Simulation summary

At the r2SCAN+D3(BJ)+SOC level, rhombohedral PtSnTiS$_6$ in R3 (at p = 8 GPa) (remark: doubtful: the gap is so narrow that the bands may be crossed or inverted) shows a calculated E$_g$ of 0.04 eV.

According to r2SCAN, orthorhombic In$_4$PdRhBa$_2$ in Amm2 (remark: metallic, and in good metals electrons carry most of the heat) has a B/G of 1.95, a longitudinal sound velocity of 3.20 km/s, a shear sound velocity of 1.77 km/s, an average sound speed v$_{avg}$ of 1.97 km/s, a θ$_D$ of 196 K and a lower limit of lattice thermal conductivity of 0.42 W/(m K).

According to r2SCAN, monoclinic ZnIr$_2$Ni in Cm has a Fermi-level DOS including spin-orbit effects of 0.65 per eV per atom and an E$_{coh}$ with spin-orbit coupling of 4.80 eV atom⁻¹.

According to r2SCAN+rVV10, rhombohedral Mo$_2$S$_2$SeTe in R3m has a length of lattice vector a of 3.297 Å and a cell parameter along the c axis of 38.92 Å.

According to MACE-MPA-0 (machine-learned potential), rhombohedral Zn$_2$MgSr in R$\bar{3}$m has a polycrystalline shear modulus in the Voigt-Reuss-Hill approximation of 16.44 GPa, an E$_{Hill}$ of 41.97 GPa, a stiffness matrix element C11 of 62.20 GPa, a stiffness matrix element C12 of 27.06 GPa, a stiffness matrix element C13 of 16.59 GPa and a stiffness matrix element C33 of 44.15 GPa.

According to r2SCAN+SOC, tetragonal Ni$_2$Ba$_2$CsH$_{11}$ in I4/mmm has a VB spin splitting of 0.00 meV, a valence-band spin-splitting coefficient α of 0.00 eV Å, a CB spin splitting of 0.00 meV and a SOC-induced spin-splitting parameter α (conduction band) of 0.00 eV Å.

According to HSE06, tetragonal SnBeAg$_2$S$_4$ in I$\bar{4}$2m has a HSE06 conduction-band complexity factor of 1, a HSE06 electron effective mass along the lightest direction of 0.21 m_0, a maximum eigenvalue of the electron effective mass tensor at the HSE06 level of 0.39 m_0, a minimum vertical separation between the two lowest conduction bands near the CBM (HSE06) of 1.63 eV, an assured electron Fermi-surface complexity factor N$_v$*K* at the HSE06 level of 1 and an assured m*$_{DOS}$,e (HSE06) of 0.24 m_0.

According to r2SCAN, orthorhombic RhScP in Pnma has a main component V$_{zz}$ of the EFG tensor at P of -1.46 ×10²¹ V/m² and a quadrupole asymmetry parameter for phosphorus of 0.79.

At the r2SCAN level, tetragonal In$_2$Pd$_2$Sr in P4/nmm shows a free-carrier plasma energy without interband screening of 4.95 eV, a minimum principal-axis bare plasma energy ħω_p,min of 3.58 eV, a lowest plasmon frequency of 10.41 eV, a plasmonic quality factor −ε$_1$/ε$_2$ at 633 nm of 1.3, an opaque-surface solar absorptance α$_{sol}$ of 28 % and a visible transmittance T$_{vis}$ at a film thickness of 10 nm of 44 %.

At the r2SCAN level, orthorhombic InRbH$_2$ in Cmcm shows a main component V$_{zz}$ of the EFG tensor at Rb of 2.41 ×10²¹ V/m², a quadrupole asymmetry parameter for rubidium of 0.69, a Rb quadrupolar coupling constant C$_Q$ (absolute value) of 7.77 MHz, a highest-frequency Rb NQR line of 4.18 MHz, a main component V$_{zz}$ of the EFG tensor at In of 7.09 ×10²¹ V/m² and a quadrupole asymmetry parameter for indium of 0.06.

According to r2SCAN, amorphous In32Zn29Sn28Zr11 oxide (remark: a learned potential made the glass) has a static dielectric constant of 17.135.

According to LDA, tetragonal MoZrHf$_2$O$_8$ in P$\bar{4}$2m (remark: doubtful) has a reciprocal of the direction-averaged inverse hole effective mass of 1.308 m_0.

According to r2SCAN+rVV10, monoclinic Y$_6$Sb$_2$TeSe$_3$ in C2/m has a lightness (L*) of 56, a color coordinate a* of -1, a colour coordinate b* of -4 and a metric chroma C*$_{ab}$ of 4.

At the r2SCAN+U level, trigonal Na$_2$BaMnP$_2$O$_8$ in P$\bar{3}$m1 shows a Curie-Weiss temperature θ$_{CW}$ of -13 K.

According to MN15, CsRbLi$_4$BiSb in Pmm2 (at 2 GPa) has a calculated direct band gap of 2.068 eV.

According to r2SCAN, LaAg4Al in Cmmm has a maximum ρλ over the transport axes of 19.0 ×10⁻¹⁶ Ω m².

According to HSE06, trigonal Pu$_2$MgK$_3$O$_9$ in P$\bar{3}$m1 has a calculated minimum direct energy gap of 2.42 eV.

At the r2SCAN level, CuPt-ordered AlGaAs$_2$ shows a main Raman peak position of 256 cm^-1, a Raman peak area percent (strongest line) of 51, an absolute Raman efficiency of the dominant peak of 1300 ×10⁻⁹ per cm per sr, a Raman efficiency (total) of 2500 ×10⁻⁹ per cm per sr and an average ion-clamped dielectric constant of 9.80.

According to PBEsol+DMFT, tetragonal TlCr$_2$ in I4/mmm has a largest persistent d-electron local moment in the paramagnet of 0.520 μB, a maximum instantaneous local moment of a d shell of 2.118 μB and a quasi-particle mass in units of the bare band mass of 1.576.

According to r2SCAN, tetragonal Zn$_5$GaAg in P4/mmm has an E$_{form}$ of 0.09 eV atom⁻¹.

At the r2SCAN+U level, weberite-type CrNiAg$_2$F$_7$ in Imma shows a valence-band effective DOS at room temperature of 3e+20 per cm³, a splitting between the top valence band and the next same-spin band of 0.00 eV and an energy distance to the opposite-spin VBM of 0.04 eV.

At the PBEsol level, the (11-20) surface of LiBa2AgP2 in P-6m2 (4.4 Å film) shows a surface electron affinity (EA) of 1.89 eV.

At the r2SCAN level, triclinic Nb$_2$Mg$_2$AgO$_8$ in P$\bar{1}$ shows an E$_{hull}$ of 69 meV per atom, a cohesive energy (E$_{coh}$) of 5.71 eV atom⁻¹ and a theoretical density of 5.04 g/cc.

According to HISS, hexagonal Mn$_2$C in P6$_3$/mmc has a density of states within about 0.2 eV of the Fermi energy of 0.334 states/eV per atom, a polycrystalline shear modulus in the Voigt-Reuss-Hill approximation of 238.0 GPa, an E$_{Hill}$ of 582.2 GPa, a stiffness matrix element C11 of 641.4 GPa, a stiffness matrix element C12 of 217.9 GPa and a stiffness matrix element C13 of 155.1 GPa.